DFT results

Zr₄Cu₄In₃Sn in P4̄3m, no. 215 was studied in r2SCAN, where its unit cell volume equals 238.2 Å³, its number of formula units Z equals 1 and its volume per atom equals 19.85 Å³. Within PBE+U, Gd₂Fe₁₂Co₃Al₂ in R3̄m, no. 166 is found to have a unit cell volume (hexagonal axes, 57 atoms) of 775.2 Å³. Within PBE, NiAl6 in I4/mmm is found to have a unit cell volume of 211.8 Å³ and a number of atoms in the cell of 14. Within PET-OMat-S (machine-learned potential), V₂CO in R3̄m, no. 166 is found to have a unit cell volume (hexagonal axes) of 119.5 Å³ and a number of atoms in the cell of 12. Pb₆S₅Se in C2/m, no. 12 was studied in PET-OMAD-S (machine-learned potential), where its unit cell volume equals 628.3 Å³ and its number of formula units Z equals 2. Within r2SCAN+D4, Lu₂SbS₃Br₃ in P2₁/m, no. 11 is found to have a unit cell volume of 517.9 Å³ and a number of formula units Z of 2. Nb₂AsTe₂ in R3̄m, no. 166 was studied in r2SCAN+rVV10, where its unit cell volume (hexagonal axes, Z = 3) equals 362.9 Å³. V6C3N in R3 was studied in r2SCAN, where its unit cell volume (hexagonal axes) equals 302.7 Å³ and its number of formula units Z equals 3. CdSnAsSb in R3m, no. 160 was studied in BEEF-vdW, where its unit cell volume (hexagonal axes) equals 403.5 Å³, its number of atoms in the cell equals 12 and its volume per atom equals 33.62 Å³. Within r2SCAN+SOC, LaYCu₂ in Amm2, no. 38 is found to have a unit cell volume (Z = 2) of 186.1 Å³. CsKS in Pnma, no. 62 was studied in SevenNet-l3i5 (machine-learned potential), where its unit cell volume equals 434.9 Å³, its number of formula units Z equals 4 and its volume per atom equals 36.24 Å³. Within HSE03, SrH2PbO2Cl2 in Cm is found to have a unit cell volume (Z = 2) of 292.6 Å³.